Calculated properties

monolayer MoSSe (Se side down) on PdTe2 | r2SCAN+rVV10 | work of separation without relaxation: 0.290 J/m2 | monolayer–substrate separation: 3.489 Å | contact work function: 4.800 eV | vacuum level with the sheet relative to that without it: 0.660 eV